{"formula": "AuCl₃", "sg": "P2₁/c", "xc": "HSE06, corrected for spin-orbit coupling", "formation enthalpy [eV per atom]": -0.33, "expt.": "formation enthalpy -117.6 kJ/mol (298.15 K)"}
{"formula": "Ti₂Pt₂S₃Se₅", "sg": "Pm", "xc": "SCAN", "remark": "doubtful: it includes the strain energy of another functional's geometry", "formation enthalpy [eV per atom]": -0.92}
{"formula": "MgCdTe₂", "sg": "C2/m", "xc": "DFT (PBEsol)", "formation enthalpy [eV per atom]": -0.52}
{"formula": "TiRu2Ge", "sg": "Fm-3m", "xc": "RPA@r2SCAN", "formation enthalpy [eV per atom]": -0.73}
{"formula": "Pd9Ga2Bi", "sg": "P4/mmm", "xc": "r2SCAN meta-GGA", "formation enthalpy [eV per atom]": -0.39}
{"formula": "Cu₄TiGeS₆", "sg": "Cm", "xc": "optPBE-vdW", "remark": "doubtful: it includes the strain energy of another functional's geometry", "formation enthalpy [eV per atom]": -0.64}
{"formula": "Ti₄CoCu₃", "sg": "Pmm2", "xc": "r2SCAN meta-GGA", "formation enthalpy [eV per atom]": -0.10}
{"formula": "BaTa₃Zn₅", "sg": "P6/mmm", "xc": "r2SCAN meta-GGA", "formation enthalpy [eV per atom]": -0.06}